formula	functional	remark	vibrational entropy at 300 K [k_B per atom]	zero-point energy [meV/atom]
a-Bi-Al-Te-O (cation ratio Bi:Al:Te = 35:19:46)	r2SCAN+rVV10	a learned potential made the glass	2.95	62.2
a-Ta-Al-Ba-O (cation ratio Ta:Al:Ba = 62:27:11)	r2SCAN+rVV10	a learned potential made the glass	2.39	74.3
a-(Hf₀.₅₅Zr₀.₂₉Si₀.₁₆)O₂	r2SCAN+rVV10	a learned potential made the glass	2.26	73.6
a-Ti-Nb-La-O (cation ratio Ti:Nb:La = 63:24:13)	r2SCAN+rVV10	a learned potential made the glass	2.25	71.6
a-Ti-Al-Hf-O (cation ratio Ti:Al:Hf = 40:33:27)	r2SCAN+rVV10	a learned potential made the glass	2.01	77.9
a-Si₃₄.₃Al₄.₂Ba₃.₃O₁₈N₄₀.₁	r2SCAN+rVV10	a learned potential made the glass	1.48	104
a-(Zr₀.₄₁Hf₀.₃₇Ge₀.₂₂)O₂	r2SCAN+rVV10	a learned potential made the glass	2.30	70.5
amorphous La-doped Nb₂O₅ (7 cation % La)	r2SCAN+rVV10	a learned potential made the glass	2.41	70.6
a-Si:H (40 at.% H, 2.170 g/cm3)	r2SCAN+rVV10	a learned potential made the glass	1.76	122
a-Si₄₀.₆B₂.₁O₂.₉N₅₄.₄	r2SCAN+rVV10	a learned potential made the glass	1.182	113
amorphous Ge25Ga8Te67	r2SCAN+rVV10	a learned potential made the glass	5.60	20.5
iron-tungsten-boron amorphous alloy (77 at.% Fe, 8 at.% W and 15 at.% B)	r2SCAN	a learned potential made the glass	3.24	44.6
amorphous Zr38La29Hf19Nb14 oxide	r2SCAN+rVV10	a learned potential made the glass	2.51	64.2
amorphous Si79N16H5 at 2.418 g/cm³	r2SCAN+rVV10	a learned potential made the glass	2.07	78.9
amorphous germanium-antimony-selenium (25 at.% Ge, 20 at.% Sb and 55 at.% Se)	r2SCAN+rVV10	a learned potential made the glass	5.08	24.9
amorphous Ti74Hf19Ba7 oxide	r2SCAN+rVV10	a learned potential made the glass	2.21	72.2
a-Ti-Ta-Zn-O (cation ratio Ti:Ta:Zn = 73:14:13)	r2SCAN+rVV10	a learned potential made the glass	2.19	72.7
tungsten-copper amorphous alloy (59 at.% W and 41 at.% Cu)	r2SCAN	a learned potential made the glass	4.34	28.3
iron-cobalt-boron amorphous alloy (37 at.% Fe, 31 at.% Co and 32 at.% B)	r2SCAN	a learned potential made the glass	2.69	56.0
a-Zr-Al-Hf-Si-O (cation ratio Zr:Al:Hf:Si = 42:23:18:17)	r2SCAN+rVV10	a learned potential made the glass	2.03	79.4
amorphous Ge16S84	r2SCAN+rVV10	a learned potential made the glass	3.80	43.4
a-Hf₂₆.₅Al₈.₃Zr₃O₄₃.₅N₁₈.₇	r2SCAN+rVV10	a learned potential made the glass	2.29	72.2
amorphous Al68Hf19Si13 oxide	r2SCAN+rVV10	a learned potential made the glass	1.78	88.2
amorphous As39S40Se21	r2SCAN+rVV10	a learned potential made the glass	4.41	33.5
titanium-zirconium-silicon-boron amorphous alloy (37 at.% Ti, 27 at.% Zr, 16 at.% Si and 20 at.% B)	r2SCAN	a learned potential made the glass	3.05	49.5
a-Si-Zr-B-O (cation ratio Si:Zr:B = 62:23:15)	r2SCAN+rVV10	a learned potential made the glass; the cells have voids	1.84	99.0
a-SiN₀.₀₅₃ (2.368 g/cm3)	r2SCAN+rVV10	a learned potential made the glass	2.42	61.8
a-(Hf₀.₄₇Si₀.₃₁Zr₀.₂₂)O₂	r2SCAN+rVV10	a learned potential made the glass	2.16	79.0
amorphous Zn36Sn30Ga29In5 oxide	r2SCAN+rVV10	a learned potential made the glass	2.50	65.6
amorphous Ge28As21Se51	r2SCAN+rVV10	a learned potential made the glass	4.74	28.0
amorphous Al50Hf33Y17 oxide	r2SCAN+rVV10	a learned potential made the glass	2.07	77.2
amorphous germanium-selenium-sulfur (29 at.% Ge, 46 at.% Se and 25 at.% S)	r2SCAN+rVV10	a learned potential made the glass	4.41	33.8